First-principles data

tetragonal Ce2Hf2O5Se2 (I4/mmm) | r2SCAN | m_e* (DOS) 1.1 m₀ | effective density of states for electrons at T = 300 K 2.8e+19 per cm³ | separation between the lowest conduction band and the next one of the same spin 0.05 eV | energy distance to the bottom of the conduction band of opposite spin 0.17 eV | m_h* 4.1 m₀ | valence-band density-of-states effective mass 2.9 m₀
monoclinic TbTaO4 (terbium tantalate) (C2/c), Ti atom occupying a Ta lattice site (TiTa), in the growth regime where the defect forms most readily | r²SCAN with HSE06 band edges (remark: further charges may be stable) | formation energy in the +1 charge state with the Fermi level at the valence band maximum 0.88 eV | formation energy in the 0 charge state with the Fermi level at the valence band maximum 1.54 eV | formation energy in the -1 charge state with the Fermi level at the valence band maximum 2.66 eV | formation energy in the -2 charge state with the Fermi level at the valence band maximum 7.86 eV
tetragonal RhPdSn4 (P4/mmm) | r2SCAN (remark: metallic, and in good metals electrons carry most of the heat) | B/G ratio 3.07 | longitudinal sound velocity v_L 4.06 km/s | v_t 1.94 km/s | v_m 2.18 km/s | Debye temperature 232 K | amorphous limit of the lattice thermal conductivity 0.56 W m-1 K-1
(101) orthorhombic Ca4Cu3Ga surface (Pmc21) | r2SCAN | surface energy 0.73 J/m2
tetragonal SmCo2Si2 (I4/mmm) | r2SCAN | ⟨V_Bader⟩(Sm) 16.8 Å3 | ⟨V_Bader⟩(Co) 13.7 Å3 | ⟨V_Bader⟩(Si) 15.2 Å3
monoclinic Sc4Se5S (C2/m), temperature: 300 K | r2SCAN | a-axis lattice thermal conductivity 3.0 W m-1 K-1 | lattice thermal conductivity along the b axis 5.6 W m-1 K-1 | κ_L,c 2.0 W m-1 K-1
B2 ScCu | r2SCAN | imaginary dielectric function ε_2 (interband only) at 0.5 eV 86 | imaginary dielectric function ε_2 (interband only) at 0.75 eV 28 | imaginary dielectric function ε_2 (interband only) at 1 eV 9.9 | imaginary dielectric function ε_2 (interband only) at 1.25 eV 6.6 | imaginary dielectric function ε_2 (interband only) at 1.5 eV 5.7 | imaginary dielectric function ε_2 (interband only) at 2 eV 6.5
tetragonal Ba2LaCu2TaO8 (P4/mmm) | HSE06 | highest Cu on-site moment magnitude within atom-centered spheres 0.68 Bohr magnetons
(100) orthorhombic V4O9 surface (Pnma), O termination above V, O and O | r2SCAN | workfunction 6.41 eV
(100) monoclinic Hf2TiC2 surface (C2/m), d_slab = 9.5 Å | r²SCAN+SOC | average DOS within approximately ±0.2 eV of the Fermi level 0.566 states/eV per atom
orthorhombic Fe3Al5 (Cmmm) | PBEsol | atomic volume 12.4 A^3/atom
monoclinic RbSb2 (C2/m) | HSE06 + spin-orbit coupling | S (undoped, highest-σ direction, 600 K) -621 μV/K | S (undoped, highest-σ direction, 900 K) -454 μV/K | thermoelectric power of the undoped crystal along its second-best conducting axis at 600 K 129 μV/K | thermoelectric power of the undoped crystal along its second-best conducting axis at 900 K 129 μV/K | intrinsic S at T = 600 K along the principal axis with the smallest σ 41 μV/K | intrinsic S at T = 900 K along the principal axis with the smallest σ 26 μV/K
tetragonal CaCuSF (P4/nmm), Mn atom occupying a Cu lattice site (MnCu) | HSE06 | (+1/0) defect level above the top of the valence band 2.35 eV | (+1/0) defect level below the bottom of the conduction band 0.54 eV
tetragonal SrAgF4 (I4/mcm) | r2SCAN | antiferromagnetic transition temperature 10 K | mean-field transition temperature T_MF 13 K | Curie–Weiss temperature -9.3 K | energy width of the spin-wave spectrum 8.2 meV | max. magnon speed 4.8 km/s | slowest magnon speed 2.6 km/s
monoclinic Ag2In (C2/c) | HISS | average DOS within approximately ±0.2 eV of the Fermi level 0.251 states/eV per atom
hexagonal Ca6RuSb2 (P-62m) | r²SCAN+rVV10 | DOS(E_F) 0.33 per eV per atom
triclinic C32H28Cu2N4O12 (P-1) | r²SCAN+rVV10 | formation enthalpy -0.33 eV atom⁻¹
orthorhombic CoPd2S2 (Ibam) | r2SCAN | ⟨V_Bader⟩(Co) 9.5 Å3 | ⟨V_Bader⟩(Pd) 15.2 Å3 | ⟨V_Bader⟩(S) 15.8 Å3
orthorhombic PdPtGa (Pnma) | r2SCAN | worst-axis ρ_0λ 29.7 ×10⁻¹⁶ Ω m²
tetragonal Ti3Ni4In (P4/mmm) | r2SCAN | magnetic moment per atom 0.00 μ_B/atom
stannite-type Cu2CdSiTe4 | r²SCAN+rVV10 | magnetic moment per atom 0.00 μ_B/atom
(110) monoclinic Rb2Cd2SSe2 surface (C2/m), d_slab = 4.1 Å | HSE06 | surface ionization potential 4.86 eV
Y2NiRhAl (Imm2) | r2SCAN (remark: metallic, and in good metals electrons carry most of the heat) | B/G ratio 3.07 | longitudinal sound velocity v_L 4.89 km/s | v_t 2.33 km/s | v_m 2.62 km/s | Debye temperature 290 K | amorphous limit of the lattice thermal conductivity 0.74 W m-1 K-1
orthorhombic Fe2Co3Si (Cmmm) | r2SCAN | d(log moment)/d(log volume) 0.46 | bulk modulus (K) 207 GPa